Crystal  Space group  Theory  5p-projected electron count per Ba site in the occupied bands  Barium 5p band centre (filled states only, valence band top at zero) [eV]  6s-projected electron count per Bi site in the occupied bands  Bismuth 6s band centre (filled states only, valence band top at zero) [eV]  6p-projected electron count per Bi site in the occupied bands  Bismuth 6p band centre (filled states only, valence band top at zero) [eV]
Ba5Bi3Cl  I4/mcm  r2SCAN+rVV10  6.0  -14.24  1.9  -9.92  4.9  -1.45